DFT results

We ran HSEsol on K5NaS3 [Imm2] and found that its calculated minimum direct band gap is 3.32 eV, its mass density is 1.86 g/cm³ and its E_compound − E_competing phases is 30 meV/atom.
When ScInN2 [R-3m] is calculated with r2SCAN, the frequency of the lowest Γ-point optical mode (negative values denote imaginary frequencies) is 136.4 cm-1.
When TaTc2Be [Fm-3m] is calculated with r2SCAN, the mass density is 11.52 g/cm³, the E_compound − E_competing phases is 377 meV/atom, the cohesion energy is 6.16 eV/atom and the DOS at the Fermi level is 0.84 per eV per atom.
We ran r2SCAN+rVV10 on Ag2GaSe2I [Cc] and found that its mass density is 6.14 g/cm³, its E_compound − E_competing phases is 54 meV/atom and its cohesion energy is 3.08 eV/atom.
We ran PBEsol+DMFT at 600 K, paramagnetic on MnTcBr6 [P312] (double counting: following, kelvin: 600) and found that its DMFT gap in the paramagnetic phase is 1.7 eV, its maximum persistent local moment μ_loc (one Cartesian component, paramagnetic DMFT) is 4.8 μ_B and its highest DMFT-calculated instantaneous local moment along the quantization axis is 4.83 μ_B.
When In2GaP3 [P-3m1] is calculated with WC, the D(E) averaged from about 0.2 eV below to about 0.2 eV above E_F is 0.493 states/eV per atom.
When tetragonal SrTiO3 [I4/mcm] (biaxially strained by +1.5% in the (001) plane) is calculated with PET-OMat-S (machine-learned potential), the frequency of the lowest Γ-point optical mode (negative values denote imaginary frequencies) is -197.6 cm-1.
When ScCo2Si2 [I4/mmm] is calculated with r2SCAN, the width of the photon-energy interval showing hyperbolic behaviour is 0.00 eV, the chroma C* is 8, the CIE 1976 lightness (L*) is 71, the CIELAB a* is 8, the CIE 1976 colour parameter b* is 2 and the smallest principal value of ħω_p is 3.53 eV.